## Cu2SiTe2Se [Cc]
r2SCAN+rVV10 results
magnetic moment: 0.00 μB/formula unit

## SnInO2 [No. 166]
DFT (r2SCAN) results
magnetic moment: 0.00 μB/formula unit

## Cr2YLaO8 [No. 119]
r2SCAN+U results
magnetic moment: 2.00 μB/formula unit

## Pd2V3O9 [No. 9]
DFT (r2SCAN) results
remark: another spin order may be lower
magnetic moment: 0.99 μB/formula unit

## Li2PbCrO4 [I-42m]
hybrid DFT (HSE06) results
remark: another spin order may be lower
magnetic moment: 2.0 μB/formula unit

## Pd2Li3H4 [No. 139]
DFT (r2SCAN) results
magnetic moment: 0.00 μB/formula unit

## InGeTe [No. 166]
hybrid DFT (HSE06) results
magnetic moment: 0.00 μB/formula unit

## AgMg2B2 [No. 166]
DFT (r2SCAN) results
magnetic moment: 0.00 μB/formula unit

## RhHg3Se2F5 [No. 8]
DFT (r2SCAN) results
magnetic moment: 0.00 μB/formula unit

## MoHfZnO6 [No. 113]
DFT (r2SCAN) results
magnetic moment: 0.00 μB/formula unit

## VLi2F6 [No. 162]
BLYP results
magnetic moment: 1.00 μB/formula unit

## GaTaTiC [No. 62]
DFT (PBE) results
magnetic moment: 0.00 μB/formula unit